| Formula | Symmetry | Theory | B0 [GPa] |
|---|---|---|---|
| HfTi2Pd4As4 | Pm, monoclinic | r²SCAN | 138 |
| Ta8Sn | R-3, rhombohedral | r²SCAN | 188 |